Simulation summary

Crystal  Space group  Functional  Remark  Result
Zr₃S₄SeTe  P3m1, No. 156  r²SCAN+D3(BJ)  -  cell volume 219.5 Å³; number of atoms in the cell 9
HfSnSe2Te2  P3m1  rVV10  -  cell volume 178.2 Å³; number of formula units Z 1
Sn₃Mg₂La₂  C2/m, No. 12  DFT (r2SCAN)  -  cell volume 847.0 Å³; number of formula units Z 4
TaHf₂Si₂  P4/mbm, No. 127  DFT (r2SCAN)  -  cell volume (10 atoms) 170.7 Å³
InPbN  P4/nmm, No. 129  hybrid DFT (HSE06)  -  cell volume (Z = 2) 123.6 Å³
AlFeNaH₆  F4̄3m, No. 216  DFT (PBE)  -  cell volume (Z = 4) 252.7 Å³
Li₇Co  I4/mmm, No. 139  DFT (PBEsol)  -  cell volume 264.7 Å³; number of formula units Z 2; volume per atom 16.55 Å³
Fe₂Ba₂As₄O₁₁  I4/mcm, No. 140  r²SCAN+U  -  cell volume (Z = 4) 1227 Å³; volume per atom 16.14 Å³
BiLi₂Na  Fm3̄m, No. 225  DFT-LDA  -  cell volume 315.9 Å³; number of formula units Z 4
CrTi₅Se₆  P3̄1m, No. 162  MACE-MPA-0 (machine-learned potential)  -  cell volume 209.9 Å³; number of atoms in the cell 12
Fe3Zn  Immm  DFT (r2SCAN)  -  cell volume (Z = 2) 97.33 Å³; volume per atom 12.17 Å³
Zn₂CdS₂Se  R3m, No. 160  PET-OMAD-S (machine-learned potential)  -  cell volume (hexagonal axes, 18 atoms) 395.2 Å³
SbBSe  R3̄m, No. 166  r²SCAN+rVV10  -  cell volume (hexagonal axes) 343.0 Å³; number of atoms in the cell 18; volume per atom 19.05 Å³
Mn₃Li₄OF₁₁  P1, No. 1  r²SCAN+U  -  cell volume 197.8 Å³; number of atoms in the cell 19; volume per atom 10.41 Å³
BiPb₂ScO₆  Fm3̄m, No. 225  MACE-MPA-0 (machine-learned potential)  -  cell volume 586.4 Å³; number of formula units Z 4; volume per atom 14.66 Å³
Li2B2Se3S  C2  MACE-MPA-0 (machine-learned potential)  -  cell volume (16 atoms) 276.0 Å³; volume per atom 17.25 Å³
Ta3Sb  Pm-3n  DFT (PBEsol)  -  cell volume 143.8 Å³; number of atoms in the cell 8
Li4InO2  Immm  DFT (r2SCAN)  -  cell volume 484.3 Å³; number of atoms in the cell 42
In  R-3m  MACE-MPA-0 (machine-learned potential)  doubtful  cell volume (hexagonal axes) 81.64 Å³; number of atoms in the cell 3; volume per atom 27.21 Å³
Co₂ZrY  P4/mmm, No. 123  DFT (r2SCAN)  -  cell volume (4 atoms) 71.72 Å³
RbCd2Zn2As3  P-4m2  PET-OMat-S (machine-learned potential)  -  cell volume 207.6 Å³; number of formula units Z 1
Ga₂WTi₅  I4/mmm, No. 139  r²SCAN+SOC  -  cell volume 256.4 Å³; number of formula units Z 2
Bi₂CaO₆  P3̄1m, No. 162  DFT (r2SCAN)  -  cell volume (Z = 1) 132.7 Å³; volume per atom 14.74 Å³
VNiSi  C2/m  SevenNet-0 (machine-learned potential)  doubtful: it relaxed to a cell whose proportions differ from the given one's by over 8%  cell volume (12 atoms) 146.3 Å³